Simulation summary

MgZr3Co8 [R3m] was studied in r²SCAN, where its unit cell volume (hexagonal axes, 36 atoms) equals 492.8 Å³ and its volume per atom equals 13.69 Å³.
Ag2In2Sn [Cm] was studied in PBEsol, where its unit cell volume equals 214.9 Å³, its number of formula units Z equals 2 and its volume per atom equals 21.49 Å³.
Within PBEsol, Fe5Pd4Pt [P4/mmm] is found to have a unit cell volume of 132.5 Å³ and a number of atoms in the cell of 10.
Within r²SCAN, hexagonal close-packed V is found to have a unit cell volume of 27.36 Å³ and a number of atoms in the cell of 2.
gamma-GaSe [R3m] was studied in PET-OMAD-S+D3(BJ) (machine-learned potential), where its unit cell volume (hexagonal axes, Z = 6) equals 274.2 Å³.
Rb2Au3 [Immm] was studied in r²SCAN+rVV10, where its unit cell volume equals 282.9 Å³, its number of atoms in the cell equals 10 and its volume per atom equals 28.29 Å³.
LaMo6S2Se6 [R-3] was studied in PBE, where its unit cell volume (hexagonal axes, Z = 3) equals 934.6 Å³.
Ca3Ge2O14Sc3Ta [P321] was studied in HSE06, where its unit cell volume equals 309.9 Å³, its number of atoms in the cell equals 23 and its volume per atom equals 13.47 Å³.
Cs2F10O2Sb2 [P2/m] was studied in r²SCAN+rVV10, where its unit cell volume (16 atoms) equals 286.2 Å³.
Within PBEsol, HfMo2N4V [Pmm2] is found to have a unit cell volume of 78.26 Å³, a number of formula units Z of 1 and a volume per atom of 9.783 Å³.
TiNbAgAl5 [P4/mmm] was studied in r²SCAN, where its unit cell volume equals 129.8 Å³ and its number of formula units Z equals 1.
CuFe2Zr3 [Cmmm] was studied in PET-OMat-S (machine-learned potential), where its unit cell volume equals 196.4 Å³ and its number of formula units Z equals 2.
Within r²SCAN+rVV10, MnSeF [P3m1] is found to have a unit cell volume (Z = 1) of 52.35 Å³.
Within EAM (force field), Ag2AuPt [R-3m] is found to have a unit cell volume (hexagonal axes, 12 atoms) of 192.8 Å³.
NaCl-type LaP was studied in LDA, where its unit cell volume (8 atoms) equals 209.5 Å³ and its volume per atom equals 26.18 Å³.
Tl2VSCl5 [I4mm] was studied in PET-OMat-S (machine-learned potential), where its unit cell volume equals 495.6 Å³ and its number of atoms in the cell equals 18.
Within r²SCAN, ScNbPt6 [P4/mmm] is found to have a unit cell volume of 125.8 Å³ and a number of atoms in the cell of 8.
Within PBE, ZnO [F-43m] is found to have a unit cell volume (8 atoms) of 98.64 Å³.
Within PBE+U, HoMn4O7Sr [Cmc21] is found to have a unit cell volume of 777.9 Å³ and a number of atoms in the cell of 52.
Within r²SCAN+rVV10, I3Y [P63/mcm] is found to have a unit cell volume of 349.0 Å³ and a number of atoms in the cell of 8.
Within HISS, Fe2Se3O12 [P21/c] (remark: not the ground state) is found to have a unit cell volume (Z = 4) of 927.0 Å³.
Ga2In2S3Se [Pm] was studied in PBEsol, where its unit cell volume equals 221.2 Å³, its number of formula units Z equals 1 and its volume per atom equals 27.65 Å³.
CoGaY3 [C2/m] was studied in r²SCAN, where its unit cell volume equals 484.8 Å³ and its number of formula units Z equals 4.
Ga2ScAlO6 [R3] was studied in PBEsol, where its unit cell volume (hexagonal axes, 30 atoms) equals 297.4 Å³ and its volume per atom equals 9.914 Å³.
AlCaMgTl2 [I-4m2] was studied in MACE-MPA-0 (machine-learned potential), where its unit cell volume (Z = 2) equals 267.9 Å³.
Within r²SCAN+rVV10, BiClO3Ti [C2/m] is found to have a unit cell volume of 379.9 Å³, a number of formula units Z of 4 and a volume per atom of 15.83 Å³.
Within r²SCAN+SOC, N6Ta5W3 [C2/m] is found to have a unit cell volume (28 atoms) of 319.5 Å³ and a volume per atom of 11.41 Å³.
CuMn2Pt [F222] was studied in HSE06 (remark: not the ground state), where its unit cell volume equals 239.3 Å³ and its number of formula units Z equals 4.
D022 Ni3V [I4/mmm] was studied in MS2, where its unit cell volume (Z = 2) equals 86.32 Å³.
Within r²SCAN, KO6PbTaTc [F-43m] is found to have a unit cell volume of 508.0 Å³ and a number of formula units Z of 4.
Within CHGNet 0.3.0 (machine-learned potential), CaMnO3 [Pnma] (remark: not the ground state) is found to have a unit cell volume of 218.5 Å³ and a number of atoms in the cell of 20.
Within r²SCAN+rVV10, NaBiO2 [R-3m] is found to have a unit cell volume (hexagonal axes) of 177.5 Å³ and a number of atoms in the cell of 12.